Computed values

With r2SCAN+rVV10, we obtain for Ba2ThTiS6 (C2/m) a calculated smallest direct gap of 1.08 eV and a calculated E_gap with SO coupling of 1.07 eV.
Calculations on arcanite (K2SO4) with HSE06+D3 yield an elastic stiffness c33 of 65.5 GPa, an elastic stiffness c44 of 14.0 GPa and an elastic stiffness c66 of 21.7 GPa.
Calculations on TlHCl2 (I4/mcm) with r2SCAN+rVV10 yield a DOS effective mass md* of the conduction band of 0.38 m0, a Nc at 300 K of 5.9e+18 cm⁻³, an E_CB2 − E_CB1 of 1.62 eV, an effective mass of holes of 0.69 m0, a m*_DOS,h of 0.68 m0 and an effective valence band density of states (300 K) of 1.4e+19 cm⁻³.
With HISS, we obtain for Co2MgAsP (#8) a calculated bandgap energy of 0.00 eV.
Calculations on Cr (100) on CaGa4O7 (100) with r2SCAN+rVV10 yield a minimum interfacial distance of 1.92 angstrom and a dipole-induced potential shift at the interface of -0.51 eV.
Calculations on MnAgTlCl4 (#11) with hybrid DFT (HSE06) yield a calculated smallest direct gap of 4.45 eV and a calculated E_gap with SO coupling of 4.15 eV.
With DFT (r2SCAN), we obtain for VHfP (#62) a compression modulus of 195 GPa.
Calculations on CaTiVP3O12 (#9) with r2SCAN+U shifted to the HSE06 gap yield a long-wavelength index of refraction of 1.78, an ion-clamped dielectric constant of 3.16, a refractive index at 589 nm of 1.84, a static electronic birefringence of 0.065, a Δn at 589 nm of 0.098 and a threshold energy for direct absorption of 1 per micrometer of 2.66 eV.
Calculations on Al2Au4Ca3 (#12) with DFT (r2SCAN) yield an interband imaginary permittivity ε″ at 0.5 eV of 76, an interband imaginary permittivity ε″ at 0.75 eV of 58, an interband imaginary permittivity ε″ at 1 eV of 37, an interband imaginary permittivity ε″ at 1.25 eV of 26, an interband imaginary permittivity ε″ at 1.5 eV of 19 and an interband imaginary permittivity ε″ at 2 eV of 13.
Calculations on Ta2Re4W (C2/m) with DFT (r2SCAN) yield a lattice parameter a of 9.515 angstrom, a length of lattice vector b of 4.434 angstrom, a c of 5.249 angstrom, a density ρ of 19.46 g/cm³, a mean nearest-neighbour (NN) spacing of 2.710 angstrom and a β (conventional cell) of 96.01 degrees.
With DFT (r2SCAN), we obtain for Bi2TeO6 (P21/c) an E_form of -1.24 eV/atom.
With DFT (r2SCAN), we obtain for AuY2 (#62) a ħω_p of 2.4 eV, a root-mean-square Fermi velocity of 0.26 ×10⁶ m/s, a total density of states at EF (spin up + spin down) of 0.87 per eV per atom, a dimensionless electron–phonon coupling (EPC) strength λ of 0.45, a λtr of 0.46 and a median phonon energy weighted by α_tr²F(ω)/ω of 11 meV.
With BLYP+D3, we obtain for F (#166) (at 1.5 GPa) a lowest optical-branch frequency at the BZ center (negative for an imaginary mode) of 85.37 cm⁻¹.
Calculations on Pt6GaAl (Fm-3m) with DFT (r2SCAN) yield an E_form of -0.59 eV/atom.
With r2SCAN+rVV10, we obtain for La6GeSb2 (Amm2) a compression modulus of 50 GPa.
Calculations on Al2Pd2Mg (#164) with DFT (r2SCAN) yield a density of electronic states at εF of 0.35 per eV per atom.
Calculations on a neutral La vacancy (next to 5 Ga and 2 Rh) in La4RhGa3 (Pmm2) (32-atom cell) with hybrid DFT (HSE06) yield an electronic density of states near the Fermi level (within about 0.4 eV) of 0.721 states/eV per atom.
Calculations on Sn_{Si} in Al3PdSc3Si2 (#157) (1 in 6) with DFT (LDA) yield a substitutional energy of 0.76 eV.
With hybrid DFT (HSE06), we obtain for a random solid solution of ZnSiP1.25As0.75 (#122) a calculated E_gap with SO coupling of 1.79 eV and a calculated bandgap bowing coefficient b of 0.36 eV.
With hybrid DFT (HSE06), we obtain for Bi2CdK2Rb2 (#166) (+2% biaxial strain in the (10-10) plane) a calculated direct band gap of 0.842 eV.
With DFT (r2SCAN), we obtain for CrTeS (#216) an E_form of -0.58 eV/atom.
Calculations on Zn3Sb2 (C2/m) with r2SCAN+rVV10 yield an average frequency weighted by the Zn partial VDOS of 124 cm⁻¹ and an average frequency weighted by the Sb partial VDOS of 118 cm⁻¹.
Calculations on the (11-1) surface of La4Mg3O9 (Cc) with DFT (r2SCAN) yield a surface formation energy of 0.98 J/m^2.
Calculations on Zn5Ni6V (#65) with DFT (r2SCAN) yield a 450 nm reflectance of 57 %, a 550 nm reflectance of 63 %, a 633 nm reflectance of 63 % and a 650 nm reflectance of 63 %.